DFT results

At the r2SCAN level, tetragonal Hf2Ni2InBi (space group I-42d, #122) (at 600 K) shows a frequency below which heat is carried (50%) of 56 cm-1 and a frequency below which heat is carried (90%) of 109 cm-1.
According to r²SCAN with HSE06 band edges, Bi_{i} in monoclinic Bi10Mo3O24 (space group C2, #5) (remark: further charges may be stable) has a transition level above valence band (+5/+3) of 0.52 eV, a transition level below conduction band (+5/+3) of 3.30 eV, a transition level above valence band (+3/+1) of 2.36 eV, a transition level below conduction band (+3/+1) of 1.46 eV, a transition level above valence band (+1/-1) of 2.71 eV and a transition level below conduction band (+1/-1) of 1.10 eV.
According to r2SCAN, orthorhombic ScCoB (space group Pnma, #62) has an interband ε2 (0.5 eV) of 34, an interband ε2 (0.75 eV) of 24, an interband ε2 (1 eV) of 21, an interband ε2 (1.25 eV) of 29, an interband ε2 (1.5 eV) of 30 and an interband ε2 (2 eV) of 22.
According to r2SCAN, hexagonal TaMnB (space group P-62m, #189) has a bulk modulus of 306 GPa.
At the r2SCAN level, tetragonal Sc4Pd5In (space group P4/mmm, #123) shows a volume of 17.8 Å³ per atom.
According to r2SCAN, trigonal RbGaPH (space group P3m1, #156) has a rms displacement at 298 K (H, c) of 0.144 Å and a rms displacement at 298 K (H, perpendicular to c) of 0.203 Å.
At the r²SCAN+rVV10 with HSE06 band edges level, V_{Cu} in monoclinic BiCuO2 (space group P21/m, #11) shows a transition level above valence band (0/-1) of 0.04 eV and a transition level below conduction band (0/-1) of 1.79 eV.
At the r²SCAN+rVV10 level, monoclinic molybdenum trisulfide (MoS3) (space group Pc, #7) shows a density of 4.01 g/cm³, an energy above competing phases of 20 meV/atom and a cohesive energy of 4.53 eV/atom.
At the r2SCAN level, Ca3CTe (space group P4/mbm) shows a formation energy of -0.70 eV per atom.
At the r2SCAN level, monoclinic Y6As5S (space group C2/m, #12) shows an elastic constant (C11) of 158 GPa, an elastic constant (C12) of 40.6 GPa, an elastic constant (C13) of 52.7 GPa, an elastic constant (C22) of 159 GPa, an elastic constant (C23) of 53.5 GPa and an elastic constant (C33) of 146 GPa.
According to r²SCAN+rVV10, rhombohedral V3W3Si2 (space group R32, #155) has a density of 11.57 g/cm³, an energy above competing phases of -9 meV/atom, a cohesive energy of 6.61 eV/atom and a states at Fermi level of 0.37 per eV per atom.
According to r²SCAN + SOC, electrons in Sr(PF6)F (space group P-1) has a highest power factor over relaxation time (300 K) of 3.3 ×10¹⁰ W/(m K² s), a highest power factor over relaxation time (600 K) of 9.1 ×10¹⁰ W/(m K² s) and a highest power factor over relaxation time (900 K) of 16 ×10¹⁰ W/(m K² s).
At the r2SCAN level, trigonal MgPd3Cu2 (space group P-3m1, #164) shows an elastic constant (C11) of 249 GPa, an elastic constant (C12) of 110 GPa, an elastic constant (C13) of 86.3 GPa, an elastic constant (C33) of 268 GPa, an elastic constant (C44) of 45.6 GPa and an elastic constant (C14) of -31.4 GPa.
At the r2SCAN level, tetragonal Hf2ZrMn (space group P4/mmm, #123) shows a reflectance (450 nm) of 52 %, a reflectance (550 nm) of 51 %, a reflectance (633 nm) of 58 % and a reflectance (650 nm) of 60 %.
According to r2SCAN, rhombohedral cesium cadmium nitrite (CsCd(NO2)3) (space group R3, #146) has a field gradient Vzz (Cs) of -0.32 ×10²¹ V/m², a field gradient's asymmetry (Cs) of 0.00, a quadrupole coupling size (Cs) of 0.027 MHz, a highest NQR line (Cs) of 0.006 MHz, a field gradient Vzz (Cd) of -2.79 ×10²¹ V/m² and a field gradient's asymmetry (Cd) of 0.00.
At the r2SCAN level, orthorhombic CsRbAl2As2O7 (space group Imm2, #44) shows a formation energy of -2.31 eV per atom.
At the r2SCAN level, Ti2CBi (space group P63/mmc) shows a field gradient Vzz (Ti) of 2.73 ×10²¹ V/m², a field gradient's asymmetry (Ti) of 0.00, a quadrupole coupling size (Ti) of 16.3 MHz, a highest NQR line (Ti) of 3.49 MHz, a field gradient Vzz (C) of 0.24 ×10²¹ V/m² and a field gradient's asymmetry (C) of 0.00.
According to PBEsol, Y6BiO12 (space group R-3) (-1.5% biaxial strain in the (11-20) plane) has a lowest optical phonon at the zone centre (negative if imaginary) of 122.5 cm⁻¹.
At the r²SCAN+rVV10 level, monoclinic Cs2KTlCl4 (space group P2/m, #10) shows a distance to the next valence band of 0.96 eV.
At the r²SCAN+rVV10 level, tetragonal Sr2OTe (space group P4/nmm, #129) shows a bulk modulus of 50 GPa.
At the PBEsol level, Ga_{Au}^0 (11-fold site) in triclinic Au8Ga2Sb (space group P-1, #2) (33-atom cell) shows a mean outward shift of the defect site's first shell of neighbours of -0.015 Å and a largest shift of a host atom of 0.230 Å.
According to r2SCAN, Zr3NiIrAuZn3 (space group P-6) has a mean interband ε2 from 800 to 2500 nm of 36.
At the r²SCAN with HSE06 band edges level, N_{O} in monoclinic palladium sulfate (PdSO4) (space group C2/c, #15) (site 8f at 0.17 0.06 0.79) shows an emission width at 300 K (hole capture at charge -1) of 0.49 eV.
At the r²SCAN shifted to the HSE06 gap level, orthorhombic ZnBeSe2 (space group Pna21, #33) shows an onset of direct absorption at 1 per μm of 3.70 eV, a calculated onset above band gap of 0.06 eV, an onset of direct absorption at 10 per μm of 4.49 eV, a direct absorption at 589 nm of 0.00 per μm and an efficiency of an ideal solar cell 0.5 μm thick by direct absorption of 0.5 %.
At the r2SCAN level, cubic NbCoIrZn (space group F-43m, #216) shows an electrons per atom (filled shells, Nb 4d) of 4.4, a band centre from the Fermi level (filled shells, Nb 4d) of -3.27 eV, an electrons per atom (filled shells, Co 3d) of 7.8, a band centre from the Fermi level (filled shells, Co 3d) of -2.36 eV, an electrons per atom (filled shells, Ir 5d) of 8.1 and a band centre from the Fermi level (filled shells, Ir 5d) of -3.44 eV.
According to r2SCAN, AgMgPO4 (space group I-4) has a vibrational free energy (50 K) of 81 meV/atom, a vibrational free energy (100 K) of 78 meV/atom, a vibrational free energy (200 K) of 67 meV/atom, a vibrational free energy (298 K) of 48 meV/atom, a vibrational free energy (600 K) of -42 meV/atom and a vibrational free energy (1000 K) of -213 meV/atom.
According to PET-OMat-S (machine-learned potential), PdAu5Zn4 (space group Cmmm) has a lowest optical phonon at the zone centre (negative if imaginary) of 49.76 cm⁻¹.
At the PBEsol level, A15 Mo3Sn (-3% biaxial strain in the (001) plane) shows a density of states within about 0.2 eV of the Fermi level of 0.581 states/eV per atom, an energy relative to the unstrained cell of 47.66 meV/atom and a mean in-plane stress, positive in tension of -16.57 GPa.
At the r²SCAN+rVV10 level, MnPS4 (space group C2/m) (at 300 K) (remark: metallic, and in good metals electrons carry most of the heat; the lattice part leaves out scattering by electrons, so may be too high) shows a lattice thermal conductivity (a) of 8.7 W/(m K), a lattice thermal conductivity (b) of 25 W/(m K) and a lattice thermal conductivity (c) of 35 W/(m K).
At the r2SCAN level, orthorhombic BaYCu10 (space group Pmmm, #47) shows a mean Bader charge (Ba) of 1.15 e, a mean Bader charge (Y) of 1.76 e and a mean Bader charge (Cu) of -0.29 e.
At the r²SCAN+rVV10 level, the monoclinic Ag2MgSiS4(011) surface (space group Pc, #7) shows a surface energy of 0.51 J/m².
At the r2SCAN level, tetragonal Mo5CrSi2 (space group P-4m2, #115) shows a permittivity at 633 nm (ε1) of 6.3 and a permittivity at 633 nm (ε2) of 37.